DFT results

tetragonal Th₂O₂SeS (P4mm, no. 99); PBEsol; unit cell volume (6 atoms): 107.8 Å³
tetragonal La₂RhIr₃Ge₄ (P4̄m2, no. 115); r²SCAN; cell volume V (Z = 1): 187.0 Å³
cubic CoIn₄ (Pm3̄m, no. 221); r²SCAN; cell volume V: 121.7 Å³; number of formula units Z: 1; volume per atom: 24.34 Å³
Cd4HgZnS6 (P3m1); PBEsol; unit cell volume (12 atoms): 286.4 Å³